| Formula | Space group | Functional | Result |
|---|---|---|---|
| MgRhSi | P4/nmm, tetragonal | r²SCAN | absorption cross section per unit volume of a small sphere in water from 400 to 700 nm 21 μm²/μm³; absorption cross section per unit volume of a small sphere in water from 700 to 1350 nm 7.3 μm²/μm³ |
| TiPtGa2 | P4/mmm, tetragonal | r²SCAN | V_zz(Ti) 1.37 ×10²¹ V/m²; asymmetry parameter η of the Ti EFG tensor 0.00; Ti quadrupolar coupling magnitude 8.19 MHz; highest zero-field quadrupole resonance frequency of the Ti nuclei 1.75 MHz; V_zz(Ga) 5.89 ×10²¹ V/m²; asymmetry parameter η of the Ga EFG tensor 0.27 |